First-principles data

Compound  Space group  System  Method  Acceptor PL peak energy [eV]  Classical barrier for nonradiative carrier capture [eV]
Mg2HgS3  Cmc21  P on S's site  r²SCAN+rVV10, against HSE06's band edges  1.26  0.76